First-principles data

## Mn2Co4InSb (space group P4/mmm)
r2SCAN results
unit cell volume (8 atoms): 105.5 Å³

## rock-salt NaI
B3LYP results
unit cell volume (8 atoms): 285.6 Å³

## La4In3Sn (space group Pmm2)
r2SCAN results
unit cell volume (8 atoms): 264.1 Å³

## Ba4Sb4S11 (space group Pnnm)
r²SCAN+rVV10 results
unit cell volume: 2052 Å³
number of atoms in the cell: 76

## Bi2O3 (space group P-421c)
PBEsol results
unit cell volume (20 atoms): 337.4 Å³

## KHgAs (space group P63/mmc)
r²SCAN+rVV10 results
unit cell volume (Z = 2): 173.8 Å³

## TlMnGeCl6 (space group P312)
r²SCAN+U+rVV10 results
unit cell volume (Z = 1): 250.4 Å³

## face-centered cubic Pt
GFN1-xTB (tight binding) results
unit cell volume: 69.09 Å³
number of atoms in the cell: 4
volume per atom: 17.27 Å³

## AgBiF4 (space group P4/mmm)
r2SCAN results
unit cell volume (Z = 1): 91.05 Å³

## CuAlSeS (space group Cc)
PET-OMat-S (machine-learned potential) results
unit cell volume (16 atoms): 325.2 Å³

## SmCr9Ga4C (space group I4/mcm)
PBE results
unit cell volume (Z = 4): 839.4 Å³

## BiRuO4 (space group C2/c)
HSEsol results
unit cell volume: 287.8 Å³
number of formula units Z: 4